Computed values

At the r2SCAN+U, by a search for non-collinear orders level, Cu₂Pb₂O₇ (space group Fd3̄m, no. 227) shows a net moment μ_net with unconstrained spin directions of 0.00 μB per formula unit.
According to DFT (r2SCAN), ordered Mg₀.₂₅Zn₀.₇₅Se (space group P4̄3m, no. 215) has a fixed-lattice el-ph contribution to dE_g/dT at 300 K of -0.43 meV/K, an explicit (electron-phonon) part of the zero-point shift of E_g of -79 meV and a vibrational correction to the static bandgap at 300 K without lattice expansion of -171 meV.